We ran r2SCAN+rVV10 and r2SCAN on Ba3Te2S (Immm) and found that its hole Frohlich coupling is 2.55, its hole polaron binding is 51 meV, its hole polaron mass is 0.92 m_e and its mean longitudinal polar phonon is 19 meV.
We ran DFT (r2SCAN) on GaCuGeS4 (I-4) and found that its hole Frohlich coupling is 0.874, its hole polaron binding is 34 meV and its mean longitudinal polar phonon is 38 meV.
We ran r2SCAN+rVV10 and r2SCAN on 2H-MoS2 (P63/mmc) and found that its hole Frohlich coupling is 0.009, its hole polaron binding is 0.42 meV, its hole polaron mass is 0.77 m_e and its mean longitudinal polar phonon is 49 meV.